## F14 Fe3 Li9 O2 (P-1, triclinic)
r2SCAN+U results
magnetic moment: 0.00 μB per formula unit

## Cu2 N4 Si1 Sn3 (P-1, triclinic)
r2SCAN+rVV10 results
total magnetic moment: 0.00 μB/formula unit

## Pd2HfO5 (Imm2)
r²SCAN results
magnetic moment per formula unit: 0.00 μB

## As1 La1 Mg1 (P6_3/mmc, hexagonal)
GGA-PBE results
net moment: 0.00 μB/formula unit